First-principles data

According to r2SCAN, a small electron polaron in SrAl₂Sb₂O₇ in No. 155 has a polaron binding energy of 0.32 eV, a depth of the level below the bottom of the conduction band of 1.14 eV and a structural distortion energy ΔE_dist of 0.82 eV.
According to r²SCAN+rVV10, a self-trapped hole (STH) in Ba₂AgSb in No. 225 (remark: no self-trapped carrier was found) has a polaron binding energy of 0.00 eV.
According to r2SCAN, a self-trapped hole (STH) in Pr₂O₂Te in No. 139 has a polaron binding energy of 0.05 eV, a height of the level above the top of the valence band of 0.49 eV and a structural distortion energy ΔE_dist of 0.44 eV.
At the r2SCAN level, a self-trapped electron in Y2Mo4O15 in P21/c shows a polaron binding energy of 0.68 eV, a depth of the level below the bottom of the conduction band of 1.60 eV, a structural distortion energy ΔE_dist of 0.92 eV and a hopping activation energy Ea of 0.30 eV.